Computed values

formula	space group	measured	method	remark	result
Nb3B3C	Cmcm, No. 63	-	r²SCAN	-	E_above_hull 2 meV/atom; cohesive energy of the solid 7.28 eV atom⁻¹; DOS at the Fermi level 0.22 per eV per atom; band value of the electronic specific heat coefficient 3.64 mJ/(mol K²); crystallographic density Dx 7.32 g cm⁻³
CsGa2Bi2	I4/mmm, No. 139	-	r2SCAN+rVV10	-	E_above_hull 0.0 meV/atom; cohesive energy of the solid 2.66 eV atom⁻¹; DOS at the Fermi level 0.13 per eV per atom; band value of the electronic specific heat coefficient 1.55 mJ/(mol K²); crystallographic density Dx 6.72 g cm⁻³; formation energy with SOC -0.248 eV atom⁻¹
LiTiPtAl	P4/nmm, No. 129	-	PBEsol+DMFT	-	Sommerfeld coefficient 4.252 mJ/(mol K²)
MnAu3	P63/mmc	-	r²SCAN	-	E_above_hull 22 meV/atom; cohesive energy of the solid 3.59 eV atom⁻¹; DOS at the Fermi level 0.36 per eV per atom; band value of the electronic specific heat coefficient 3.40 mJ/(mol K²); crystallographic density Dx 15.74 g cm⁻³; formation energy with SOC -0.227 eV atom⁻¹
AgHg2BSe4	I-4, No. 82	-	r2SCAN+rVV10, harmonic, at constant volume	-	harmonic heat capacity CV at 298 K (r2SCAN) 184.0 J/(mol K)
HfSnO4	P2/c, No. 13	-	r²SCAN	-	lowest zone-center optical phonon frequency (negative if imaginary) 111.3 cm⁻¹; average linear thermal expansion coefficient at room temperature 1.946 ×10⁻⁶ K⁻¹; Grüneisen constant γ at room temperature 0.463; Cp(300 K) 112.80 J/(mol K); absolute entropy at 298.15 K 114.48 J/(mol K)
CaSbF5	P21/c, No. 14	-	r²SCAN	-	constant-volume heat capacity at 50 K 36.4 J/(mol K); constant-volume heat capacity at 100 K 82.6 J/(mol K); constant-volume heat capacity at 200 K 133.0 J/(mol K); constant-volume heat capacity at 298 K 152.6 J/(mol K); constant-volume heat capacity at 600 K 168.7 J/(mol K); constant-volume heat capacity at 1000 K 172.2 J/(mol K)
TmAuAl	Pnma, No. 62	-	r²SCAN	4f levels left out	E_above_hull 5 meV/atom; DOS at the Fermi level 0.47 per eV per atom; band value of the electronic specific heat coefficient 3.33 mJ/(mol K²); crystallographic density Dx 10.89 g cm⁻³; formation energy with SOC -0.894 eV atom⁻¹
MgRh4Ga3	Pmmm, No. 47	-	r²SCAN	-	E_above_hull 14 meV/atom; cohesive energy of the solid 4.76 eV atom⁻¹; DOS at the Fermi level 0.18 per eV per atom; band value of the electronic specific heat coefficient 3.44 mJ/(mol K²); crystallographic density Dx 9.78 g cm⁻³
PbYb2S4	Pnma, No. 62	PbYb2S4 (phase not stated): density = 6.902 g/cm³ (orthorhombic, X-ray density)	r2SCAN+rVV10	-	E_above_hull 93 meV/atom; cohesive energy of the solid 4.46 eV atom⁻¹; DOS at the Fermi level 1.27 per eV per atom; band value of the electronic specific heat coefficient 20.86 mJ/(mol K²); crystallographic density Dx 6.67 g cm⁻³; formation energy with SOC -1.597 eV atom⁻¹
LaY2Bi3	Immm, No. 71	-	r2SCAN+rVV10	-	E_above_hull 14 meV/atom; cohesive energy of the solid 4.61 eV atom⁻¹; DOS at the Fermi level 0.11 per eV per atom; band value of the electronic specific heat coefficient 1.56 mJ/(mol K²); crystallographic density Dx 7.94 g cm⁻³; formation energy with SOC -1.167 eV atom⁻¹
Tm2CoIn8	P4/mmm	-	PBEsol, quasi-harmonic to first order, at constant pressure, with the electrons' part, if any	-	Cp at room temperature (PBEsol) 277 J/(mol K)